First-principles data

formula & symmetry & system & functional & remark & result \\
\hline
LiCuAl4 & P4/mmm & - & DFT-r2SCAN & - & phonon-limited resistivity along the most conductive direction at 300 K 8.63 micro-ohm cm; electrical resistivity anisotropy ratio (max/min) 1.72; ρph(77 K) from Ziman's formula with r2SCAN 1.00 micro-ohm cm; temperature coefficient of resistivity (TCR) due to electron-phonon scattering at 300 K, calculated with r2SCAN 0.398 % per K; Drude relaxation time at 300 K (r2SCAN) 14.9 fs; plasma energy ħω_p (r2SCAN) 5.73 eV \\
Nb7B6C3 & #65 & - & DFT-r2SCAN & - & vibrational free energy at 50 K 80 meV per atom; vibrational free energy at 100 K 79 meV per atom; vibrational free energy at 200 K 73 meV per atom; vibrational free energy at 298 K 61 meV per atom; vibrational free energy at 600 K -10 meV per atom; vibrational free energy at 1000 K -158 meV per atom \\
CuH & #186 & - & revPBE+D3 & - & modulus of elasticity in shear (isotropic) 38.1 GPa; effective isotropic Young modulus Y 104 GPa; isotropic Poisson ratio ν 0.370; elastic tensor component C11 185 GPa; elastic tensor component C12 111 GPa; elastic tensor component C13 107 GPa \\
Cd2TeSe & #160 & - & r2SCAN+rVV10 & - & number of electrons in occupied 4d states per Cd atom 10; cadmium 4d band centre (filled states only, valence band top at zero) -8.34 eV; number of electrons in occupied 5s states per Te atom 1.9; tellurium 5s band centre (filled states only, valence band top at zero) -10.79 eV; number of electrons in occupied 5p states per Te atom 5.1; tellurium 5p band centre (filled states only, valence band top at zero) -1.99 eV \\
Cs3RbBr4 & #65 & - & r2SCAN+rVV10 & - & hole effective mass along [100] 2.6 mₑ; b-axis hole effective mass 2.7 mₑ; m*h,∥c 2.8 mₑ \\
Hf4S5Te3 & #6 & antimony atom occupying a tellurium lattice site (site 3 of 3), 1 of 6 replaced & rev-vdW-DF2 & - & electronic DOS in a window of about ±0.4 eV centered on the Fermi energy 0.179 states/eV per atom \\
NbW2Mo & #216 & - & DFT-r2SCAN & - & imaginary dielectric function ε2 (interband only) at 0.5 eV 49; imaginary dielectric function ε2 (interband only) at 0.75 eV 33; imaginary dielectric function ε2 (interband only) at 1 eV 35; imaginary dielectric function ε2 (interband only) at 1.25 eV 33; imaginary dielectric function ε2 (interband only) at 1.5 eV 32; imaginary dielectric function ε2 (interband only) at 2 eV 20 \\
full-Heusler Sr2AuBi & - & - & r2SCAN and r2SCAN+rVV10 & - & total (electronic + ionic) dielectric constant 32 \\
VWMoRu & #216 & neutral antisite molybdenum on the tungsten sublattice, cell size N_atoms = 32 & mBEEF & - & electronic DOS in a window of about ±0.4 eV centered on the Fermi energy 0.945 states/eV per atom \\
C40 CrSi2 & - & - & DFT-HSE06 & - & wavenumber of the lowest-lying optical phonon at the Brillouin zone centre (negative if imaginary) 220.4 cm-1 \\
La2Pt4AuP3 & #115 & - & DFT-r2SCAN & - & Pt–P nearest-neighbor distance 2.29 Å; Pt–Au nearest-neighbor distance 2.67 Å; La–Pt nearest-neighbor distance 3.18 Å \\
AlGaN2 & #156 & (11-20)-oriented surface, film thickness 4.7 Å & DFT (LDA) & doubtful: it includes the strain energy of another functional's geometry & surface energy σ 2.4 J/m² \\